Simulation summary

* AgP₃O₈ (C2/m, #12), holes: HSE06+SOC (remark: The holes are so heavy that they may hop rather than move in bands, which the calculation assumes) Seebeck coefficient α for a doping density of 1e+18/cm³ at room temperature 819 μV/K, Seebeck coefficient α for a doping density of 1e+19/cm³ at room temperature 621 μV/K, Seebeck coefficient α for a doping density of 1e+20/cm³ at room temperature 422 μV/K, Seebeck coefficient α for a doping density of 1e+21/cm³ at room temperature 224 μV/K
* Ba₃Ir(CN)₃ (P6₃/m, #176), electrons: HSE06+SOC Seebeck coefficient α for a doping density of 1e+18/cm³ at room temperature -444 μV/K, Seebeck coefficient α for a doping density of 1e+19/cm³ at room temperature -251 μV/K, Seebeck coefficient α for a doping density of 1e+20/cm³ at room temperature -93 μV/K
* Rb₂As₃ (Fmmm, #69), electrons: r2SCAN+SOC (remark: The undoped crystal's own electrons and holes change the coefficient by 10 μV/K or more up to 10¹⁸ per cm³ at 600 K and up to 10¹⁹ at 900 K, and the second set's often at heavier doping and lower temperature too. Those values, of which some even have their sign reversed, hang on the gap, and on giving electrons and holes the same relaxation time. r2SCAN usually makes a gap too narrow. HSE06 gives these bands a gap of 0.93 eV) Seebeck coefficient α for a doping density of 1e+18/cm³ at room temperature -520 μV/K, Seebeck coefficient α for a doping density of 1e+19/cm³ at room temperature -324 μV/K, Seebeck coefficient α for a doping density of 1e+20/cm³ at room temperature -149 μV/K, Seebeck coefficient α for a doping density of 1e+21/cm³ at room temperature -78 μV/K
* TbAgPb (P63mc), electrons: HSE Seebeck coefficient α for a doping density of 1e+18/cm³ at room temperature -12 μV/K, Seebeck coefficient α for a doping density of 1e+19/cm³ at room temperature -12 μV/K, Seebeck coefficient α for a doping density of 1e+20/cm³ at room temperature -12 μV/K, Seebeck coefficient α for a doping density of 1e+21/cm³ at room temperature -12 μV/K
* Sr2ScGaO5 (Ima2), electrons: r2SCAN+SOC Seebeck coefficient α for a doping density of 1e+18/cm³ at room temperature -398 μV/K, Seebeck coefficient α for a doping density of 1e+19/cm³ at room temperature -208 μV/K, Seebeck coefficient α for a doping density of 1e+20/cm³ at room temperature -66 μV/K
* ferroelectric Sn₂P₂S₆, electrons: HSE06+SOC Seebeck coefficient α for a doping density of 1e+18/cm³ at room temperature -535 μV/K, Seebeck coefficient α for a doping density of 1e+19/cm³ at room temperature -338 μV/K, Seebeck coefficient α for a doping density of 1e+20/cm³ at room temperature -148 μV/K, Seebeck coefficient α for a doping density of 1e+21/cm³ at room temperature -30 μV/K
* LiSr2NH2 (Pnma), holes: HSE06+SOC (remark: The holes are so heavy that they may hop rather than move in bands, which the calculation assumes) Seebeck coefficient α for a doping density of 1e+18/cm³ at room temperature 798 μV/K, Seebeck coefficient α for a doping density of 1e+19/cm³ at room temperature 599 μV/K, Seebeck coefficient α for a doping density of 1e+20/cm³ at room temperature 401 μV/K, Seebeck coefficient α for a doping density of 1e+21/cm³ at room temperature 206 μV/K
* NaHF₂ (R3̄m, #166), holes: r2SCAN+SOC (remark: The holes are so heavy that they may hop rather than move in bands, which the calculation assumes) Seebeck coefficient α for a doping density of 1e+18/cm³ at room temperature 838 μV/K, Seebeck coefficient α for a doping density of 1e+19/cm³ at room temperature 640 μV/K, Seebeck coefficient α for a doping density of 1e+20/cm³ at room temperature 444 μV/K, Seebeck coefficient α for a doping density of 1e+21/cm³ at room temperature 261 μV/K
* BaAgTeF (P4/nmm, #129), holes: HSE06+SOC Seebeck coefficient α for a doping density of 1e+18/cm³ at room temperature 483 μV/K, Seebeck coefficient α for a doping density of 1e+19/cm³ at room temperature 286 μV/K, Seebeck coefficient α for a doping density of 1e+20/cm³ at room temperature 101 μV/K, Seebeck coefficient α for a doping density of 1e+21/cm³ at room temperature 28 μV/K
* CaGeF₆ (R3̄, #148), holes: r2SCAN+SOC (remark: The holes are so heavy that they may hop rather than move in bands, which the calculation assumes) Seebeck coefficient α for a doping density of 1e+18/cm³ at room temperature 920 μV/K, Seebeck coefficient α for a doping density of 1e+19/cm³ at room temperature 722 μV/K, Seebeck coefficient α for a doping density of 1e+20/cm³ at room temperature 523 μV/K, Seebeck coefficient α for a doping density of 1e+21/cm³ at room temperature 327 μV/K
* ZrGeTe₄ (Cmc2₁, #36), electrons: HSE06+SOC Seebeck coefficient α for a doping density of 1e+18/cm³ at room temperature -445 μV/K, Seebeck coefficient α for a doping density of 1e+19/cm³ at room temperature -254 μV/K, Seebeck coefficient α for a doping density of 1e+20/cm³ at room temperature -111 μV/K, Seebeck coefficient α for a doping density of 1e+21/cm³ at room temperature -27 μV/K
* In₄GeS₃ (I4/mmm, #139), electrons: HSE06+SOC Seebeck coefficient α for a doping density of 1e+18/cm³ at room temperature -2 μV/K, Seebeck coefficient α for a doping density of 1e+19/cm³ at room temperature -2 μV/K, Seebeck coefficient α for a doping density of 1e+20/cm³ at room temperature -2 μV/K, Seebeck coefficient α for a doping density of 1e+21/cm³ at room temperature -1 μV/K
* Sr₂ZnSbP (P2₁/m, #11), electrons: HSE06+SOC Seebeck coefficient α for a doping density of 1e+18/cm³ at room temperature -557 μV/K, Seebeck coefficient α for a doping density of 1e+19/cm³ at room temperature -360 μV/K, Seebeck coefficient α for a doping density of 1e+20/cm³ at room temperature -174 μV/K, Seebeck coefficient α for a doping density of 1e+21/cm³ at room temperature -44 μV/K
* BaTeF₆ (Fdd2, #43), electrons: HSE06+SOC Seebeck coefficient α for a doping density of 1e+18/cm³ at room temperature -654 μV/K, Seebeck coefficient α for a doping density of 1e+19/cm³ at room temperature -456 μV/K, Seebeck coefficient α for a doping density of 1e+20/cm³ at room temperature -261 μV/K, Seebeck coefficient α for a doping density of 1e+21/cm³ at room temperature -84 μV/K
* YZn₃N₃ (P6₃/mmc, #194), holes: HSE06+SOC Seebeck coefficient α for a doping density of 1e+18/cm³ at room temperature 551 μV/K, Seebeck coefficient α for a doping density of 1e+19/cm³ at room temperature 356 μV/K, Seebeck coefficient α for a doping density of 1e+20/cm³ at room temperature 175 μV/K, Seebeck coefficient α for a doping density of 1e+21/cm³ at room temperature 41 μV/K
* Zr3Pt4Sb4 (I-42m), holes: HSE06+SOC Seebeck coefficient α for a doping density of 1e+18/cm³ at room temperature 515 μV/K, Seebeck coefficient α for a doping density of 1e+19/cm³ at room temperature 325 μV/K, Seebeck coefficient α for a doping density of 1e+20/cm³ at room temperature 170 μV/K, Seebeck coefficient α for a doping density of 1e+21/cm³ at room temperature 54 μV/K
* ZrSiTe (P4/nmm, #129), electrons: r2SCAN+SOC (remark: The undoped crystal's own electrons and holes change the coefficient by 10 μV/K or more up to 10²¹ per cm³ at 300 K, up to 10²¹ at 600 K and up to 10²¹ at 900 K, and the second set's often at heavier doping and lower temperature too. Those values hang on the overlap, and on giving electrons and holes the same relaxation time. r2SCAN can close a real gap. HSE06 gives these bands no gap) Seebeck coefficient α for a doping density of 1e+20/cm³ at room temperature -4 μV/K, Seebeck coefficient α for a doping density of 1e+21/cm³ at room temperature -1 μV/K
* Na₄TeO₅ (P1̄, #2), holes: r2SCAN+SOC (remark: The holes are so heavy that they may hop rather than move in bands, which the calculation assumes) Seebeck coefficient α for a doping density of 1e+18/cm³ at room temperature 806 μV/K, Seebeck coefficient α for a doping density of 1e+19/cm³ at room temperature 607 μV/K, Seebeck coefficient α for a doping density of 1e+20/cm³ at room temperature 409 μV/K, Seebeck coefficient α for a doping density of 1e+21/cm³ at room temperature 214 μV/K
* Sr₂NF (Fd3̄m, #227), holes: HSE06+SOC (remark: The holes are so heavy that they may hop rather than move in bands, which the calculation assumes) Seebeck coefficient α for a doping density of 1e+18/cm³ at room temperature 788 μV/K, Seebeck coefficient α for a doping density of 1e+19/cm³ at room temperature 590 μV/K, Seebeck coefficient α for a doping density of 1e+20/cm³ at room temperature 392 μV/K, Seebeck coefficient α for a doping density of 1e+21/cm³ at room temperature 195 μV/K
* Sn₃O₄ (P2₁/c, #14), holes: r2SCAN+SOC Seebeck coefficient α for a doping density of 1e+18/cm³ at room temperature 671 μV/K, Seebeck coefficient α for a doping density of 1e+19/cm³ at room temperature 473 μV/K, Seebeck coefficient α for a doping density of 1e+20/cm³ at room temperature 277 μV/K, Seebeck coefficient α for a doping density of 1e+21/cm³ at room temperature 97 μV/K
* BaTaSbO₆ (P3̄1c, #163), holes: r2SCAN+SOC Seebeck coefficient α for a doping density of 1e+18/cm³ at room temperature 626 μV/K, Seebeck coefficient α for a doping density of 1e+19/cm³ at room temperature 430 μV/K, Seebeck coefficient α for a doping density of 1e+20/cm³ at room temperature 251 μV/K, Seebeck coefficient α for a doping density of 1e+21/cm³ at room temperature 113 μV/K
* PbZrO₄ (I4₁/a, #88), holes: HSE06+SOC Seebeck coefficient α for a doping density of 1e+18/cm³ at room temperature 648 μV/K, Seebeck coefficient α for a doping density of 1e+19/cm³ at room temperature 450 μV/K, Seebeck coefficient α for a doping density of 1e+20/cm³ at room temperature 256 μV/K, Seebeck coefficient α for a doping density of 1e+21/cm³ at room temperature 95 μV/K
* La₂O₂(CO₃) (C2/c, #15), holes: HSE06+SOC Seebeck coefficient α for a doping density of 1e+18/cm³ at room temperature 658 μV/K, Seebeck coefficient α for a doping density of 1e+19/cm³ at room temperature 460 μV/K, Seebeck coefficient α for a doping density of 1e+20/cm³ at room temperature 265 μV/K, Seebeck coefficient α for a doping density of 1e+21/cm³ at room temperature 91 μV/K
* TeS₂ (C2, #5), holes: HSE06+SOC Seebeck coefficient α for a doping density of 1e+18/cm³ at room temperature 536 μV/K, Seebeck coefficient α for a doping density of 1e+19/cm³ at room temperature 340 μV/K, Seebeck coefficient α for a doping density of 1e+20/cm³ at room temperature 160 μV/K, Seebeck coefficient α for a doping density of 1e+21/cm³ at room temperature 40 μV/K
* Ta₂W₂O₁₁ (R3̄m, #166), holes: r2SCAN+SOC Seebeck coefficient α for a doping density of 1e+18/cm³ at room temperature 797 μV/K, Seebeck coefficient α for a doping density of 1e+19/cm³ at room temperature 598 μV/K, Seebeck coefficient α for a doping density of 1e+20/cm³ at room temperature 400 μV/K, Seebeck coefficient α for a doping density of 1e+21/cm³ at room temperature 201 μV/K
* type-II clathrate Ge (Fd-3m), electrons: HSE Seebeck coefficient α for a doping density of 1e+18/cm³ at room temperature -402 μV/K, Seebeck coefficient α for a doping density of 1e+19/cm³ at room temperature -212 μV/K, Seebeck coefficient α for a doping density of 1e+20/cm³ at room temperature -68 μV/K
* rhombohedral KNbO3 (R3m), holes: r2SCAN+SOC Seebeck coefficient α for a doping density of 1e+18/cm³ at room temperature 752 μV/K, Seebeck coefficient α for a doping density of 1e+19/cm³ at room temperature 554 μV/K, Seebeck coefficient α for a doping density of 1e+20/cm³ at room temperature 357 μV/K, Seebeck coefficient α for a doping density of 1e+21/cm³ at room temperature 166 μV/K
* ordered MgTe₀.₇₅S₀.₂₅ (Pmn2₁, #31), holes: HSE06+SOC Seebeck coefficient α for a doping density of 1e+18/cm³ at room temperature 576 μV/K, Seebeck coefficient α for a doping density of 1e+19/cm³ at room temperature 380 μV/K, Seebeck coefficient α for a doping density of 1e+20/cm³ at room temperature 202 μV/K, Seebeck coefficient α for a doping density of 1e+21/cm³ at room temperature 68 μV/K
* Rb2Be2Si2O7 (Pnn2), electrons: HSE06+SOC Seebeck coefficient α for a doping density of 1e+18/cm³ at room temperature -402 μV/K, Seebeck coefficient α for a doping density of 1e+19/cm³ at room temperature -211 μV/K, Seebeck coefficient α for a doping density of 1e+20/cm³ at room temperature -67 μV/K
* SbAsSe₃ (P2₁/m, #11), holes: r2SCAN+SOC (remark: The undoped crystal's own electrons and holes change the coefficient by 10 μV/K or more up to 10¹⁹ per cm³ at 600 K and up to 10²⁰ at 900 K, and the second set's often at heavier doping and lower temperature too. Those values, of which some even have their sign reversed, hang on the gap, and on giving electrons and holes the same relaxation time. r2SCAN usually makes a gap too narrow. HSE06 gives these bands a gap of 0.54 eV) Seebeck coefficient α for a doping density of 1e+18/cm³ at room temperature 583 μV/K, Seebeck coefficient α for a doping density of 1e+19/cm³ at room temperature 390 μV/K, Seebeck coefficient α for a doping density of 1e+20/cm³ at room temperature 199 μV/K, Seebeck coefficient α for a doping density of 1e+21/cm³ at room temperature 56 μV/K
* hexagonal La(OH)3 (P63/m), holes: HSE06+SOC Seebeck coefficient α for a doping density of 1e+18/cm³ at room temperature 528 μV/K, Seebeck coefficient α for a doping density of 1e+19/cm³ at room temperature 332 μV/K, Seebeck coefficient α for a doping density of 1e+20/cm³ at room temperature 152 μV/K, Seebeck coefficient α for a doping density of 1e+21/cm³ at room temperature 53 μV/K
* AgCuAl2O4 (P-6m2), holes: HSE06+SOC Seebeck coefficient α for a doping density of 1e+18/cm³ at room temperature 764 μV/K, Seebeck coefficient α for a doping density of 1e+19/cm³ at room temperature 566 μV/K, Seebeck coefficient α for a doping density of 1e+20/cm³ at room temperature 369 μV/K, Seebeck coefficient α for a doping density of 1e+21/cm³ at room temperature 178 μV/K